According to r2SCAN meta-GGA, RbNi₂Se₃ [R3̄m] has a Vzz(Rb) of -2.81 ×10²¹ V/m², an asymmetry parameter η of the Rb EFG tensor of 0.00, a Rb quadrupolar coupling constant CQ (absolute value) of 9.08 MHz, a maximum rubidium nuclear quadrupole resonance (NQR) frequency of 4.54 MHz, a Vzz(Se) of -7.66 ×10²¹ V/m² and an asymmetry parameter η of the Se EFG tensor of 0.63. At the r2SCAN+rVV10 level, TlHoTe₂ [R3̄m] shows a Vzz(Tl) of -3.42 ×10²¹ V/m², an asymmetry parameter η of the Tl EFG tensor of 0.00, a Vzz(Te) of 3.54 ×10²¹ V/m² and an asymmetry parameter η of the Te EFG tensor of 0.00. According to r2SCAN meta-GGA, ordered LaZn₂In₁.₅Ga₀.₅ [P4̄m2] has a Vzz(La) of 5.32 ×10²¹ V/m², an asymmetry parameter η of the La EFG tensor of 0.13, a La quadrupolar coupling constant CQ (absolute value) of 26.5 MHz, a maximum lanthanum nuclear quadrupole resonance (NQR) frequency of 5.67 MHz, a Vzz(Ga) of -6.56 ×10²¹ V/m² and an asymmetry parameter η of the Ga EFG tensor of 0.00. According to r2SCAN meta-GGA, Cs2Pb3F8 [C2/m] has a Vzz(Cs) of -3.84 ×10²¹ V/m², an asymmetry parameter η of the Cs EFG tensor of 0.31, a Cs quadrupolar coupling constant CQ (absolute value) of 0.318 MHz and a maximum cesium nuclear quadrupole resonance (NQR) frequency of 0.068 MHz. At the r2SCAN meta-GGA level, Nb₂PtZn [Pmmm] shows a Vzz(Nb) of 2.87 ×10²¹ V/m², an asymmetry parameter η of the Nb EFG tensor of 0.09, a Nb quadrupolar coupling constant CQ (absolute value) of 22.2 MHz, a maximum niobium nuclear quadrupole resonance (NQR) frequency of 3.70 MHz, a Vzz(Zn) of -4.41 ×10²¹ V/m² and an asymmetry parameter η of the Zn EFG tensor of 0.35. At the r2SCAN+rVV10 level, CsYGeSe₃ [P2₁/m] shows a Vzz(Ge) of -8.50 ×10²¹ V/m², an asymmetry parameter η of the Ge EFG tensor of 0.30, a Ge quadrupolar coupling constant CQ (absolute value) of 40.3 MHz and a maximum germanium nuclear quadrupole resonance (NQR) frequency of 6.67 MHz. According to r2SCAN+rVV10, Ac₂ONI [I4̄m2] has a Vzz(N) of 0.45 ×10²¹ V/m², an asymmetry parameter η of the N EFG tensor of 0.00, a N quadrupolar coupling constant CQ (absolute value) of 0.223 MHz, a maximum nitrogen nuclear quadrupole resonance (NQR) frequency of 0.167 MHz, a Vzz(I) of -4.28 ×10²¹ V/m² and an asymmetry parameter η of the I EFG tensor of 0.00. At the r2SCAN meta-GGA level, SrMg₂IrGa [P4/mmm] shows a Vzz(Sr) of -1.25 ×10²¹ V/m², an asymmetry parameter η of the Sr EFG tensor of 0.00, a Sr quadrupolar coupling constant CQ (absolute value) of 9.19 MHz, a maximum strontium nuclear quadrupole resonance (NQR) frequency of 1.53 MHz, a Vzz(Mg) of -4.82 ×10²¹ V/m² and an asymmetry parameter η of the Mg EFG tensor of 0.29. At the r2SCAN meta-GGA level, NaErSe2 [R-3m] shows a Vzz(Na) of -0.141 ×10²¹ V/m², an asymmetry parameter η of the Na EFG tensor of 0.00, a Na quadrupolar coupling constant CQ (absolute value) of 0.354 MHz, a maximum sodium nuclear quadrupole resonance (NQR) frequency of 0.177 MHz, a Vzz(Se) of -0.044 ×10²¹ V/m² and an asymmetry parameter η of the Se EFG tensor of 0.00. According to r2SCAN meta-GGA, CaMnSe2 [P-3m1] has a Vzz(Ca) of -1.06 ×10²¹ V/m², an asymmetry parameter η of the Ca EFG tensor of 0.01, a Ca quadrupolar coupling constant CQ (absolute value) of 1.04 MHz, a maximum calcium nuclear quadrupole resonance (NQR) frequency of 0.224 MHz, a Vzz(Mn) of -0.155 ×10²¹ V/m² and an asymmetry parameter η of the Mn EFG tensor of 0.10. At the r2SCAN+U+rVV10 level, BaAgCuBr₅ [C2/c] shows a Vzz(Ag) of 1.70 ×10²¹ V/m², an asymmetry parameter η of the Ag EFG tensor of 0.97, a Vzz(Ba) of 8.33 ×10²¹ V/m², an asymmetry parameter η of the Ba EFG tensor of 0.09, a Ba quadrupolar coupling constant CQ (absolute value) of 47.5 MHz and a maximum barium nuclear quadrupole resonance (NQR) frequency of 23.8 MHz. At the r2SCAN meta-GGA level, rhombohedral cesium lead fluoride shows a Vzz(Cs) of 1.19 ×10²¹ V/m², an asymmetry parameter η of the Cs EFG tensor of 0.00, a Cs quadrupolar coupling constant CQ (absolute value) of 0.099 MHz, a maximum cesium nuclear quadrupole resonance (NQR) frequency of 0.021 MHz, a Vzz(Pb) of -9.85 ×10²¹ V/m² and an asymmetry parameter η of the Pb EFG tensor of 0.00.